Calculations on Mn2NiSn (P4/mmm) with DFT-r2SCAN yield a volume of the unit cell of 60.60 Å³ and a number of formula units Z of 1. Calculations on CsAgCuTaTe4 (Ama2) with DFT-r2SCAN yield a volume of the unit cell (32 atoms) of 1128 Å³. With DFT-PBEsol, we obtain for cubic LuMn₄Tb (F-43m) a volume of the unit cell of 348.1 Å³, a number of formula units Z of 4 and a volume per atom of 14.51 Å³. With DFT-r2SCAN, we obtain for hexagonal Al₉BaNi (P6₃/mmc) a volume of the unit cell of 406.3 Å³ and a number of atoms in the cell of 22. With DFT-r2SCAN, we obtain for orthorhombic CuRu₅W₂ (Amm2) a volume of the unit cell of 221.1 Å³ and a number of formula units Z of 2. With r²SCAN+rVV10, we obtain for tetragonal La₃Sb₄SrTe₄ (P4mm) a volume of the unit cell of 376.9 Å³ and a number of formula units Z of 1. With PET-OMAD-S (machine-learned potential), we obtain for monoclinic AlGaIn₂N₄ (Cm) a volume of the unit cell of 419.3 Å³ and a number of formula units Z of 4. With DFT-r2SCAN, we obtain for tetragonal As₃Be₄Na (P4/mmm) a volume of the unit cell (8 atoms) of 131.0 Å³. Calculations on monoclinic H₄K₂Na₂SSe₃ (Cm) with DFT-r2SCAN yield a volume of the unit cell (24 atoms) of 543.3 Å³. With DFT-r2SCAN, we obtain for cubic Lu₂O₇Sn₂ (Fd-3m) a volume of the unit cell (88 atoms) of 1093 Å³. Calculations on CaIrAs (P-6m2) with rMS-RPBEl yield a volume of the unit cell (Z = 1) of 65.25 Å³. Calculations on trigonal B₄Co₃MnNi₄ (P-3m1) with DFT-r2SCAN yield a volume of the unit cell (12 atoms) of 112.1 Å³. Calculations on tetragonal As₂Mg₂NaRb (P4mm) with DFT-r2SCAN yield a volume of the unit cell of 162.0 Å³, a number of formula units Z of 1 and a volume per atom of 27.00 Å³. With PET-MAD-S 1.6 (machine-learned potential), we obtain for NaBiSeTe (R3m) a volume of the unit cell (hexagonal axes) of 360.4 Å³ and a number of formula units Z of 3. With DFT-PBEsol, we obtain for monoclinic Au₂Cs₅Ge₈Rb (Pm) a volume of the unit cell of 552.7 Å³ and a number of formula units Z of 1. Calculations on Y3Nb2Si3 (P63/mcm) with DFT-r2SCAN yield a volume of the unit cell of 325.9 Å³ and a number of atoms in the cell of 16. Calculations on WMoS2Se2 (P-6m2) with PET-OMAD-S+D3(BJ) (machine-learned potential) yield a volume of the unit cell of 104.9 Å³, a number of atoms in the cell of 6 and a volume per atom of 17.48 Å³. Calculations on CeInGaH (P3m1) with DFT-r2SCAN yield a volume of the unit cell (4 atoms) of 79.16 Å³. With rev-vdW-DF2, we obtain for monoclinic Al₂S₄Te (C2/m) a volume of the unit cell (14 atoms) of 323.3 Å³ and a volume per atom of 23.09 Å³. With WC, we obtain for WSe3 (P6/mmm) a volume of the unit cell (12 atoms) of 385.0 Å³. With PET-OMat-S (machine-learned potential), we obtain for hexagonal AsLiZn (P6₃mc) a volume of the unit cell of 102.5 Å³ and a number of formula units Z of 2. Calculations on FeRhAl2 (Pmmn) with DFT-r2SCAN yield a volume of the unit cell (8 atoms) of 105.9 Å³. Calculations on cubic BaCl₆Si (Fm-3m) with AM05 yield a volume of the unit cell of 1153 Å³, a number of atoms in the cell of 32 and a volume per atom of 36.04 Å³. With r²SCAN+rVV10, we obtain for Nb3SbTe3 (P21/m) a volume of the unit cell (Z = 2) of 361.1 Å³.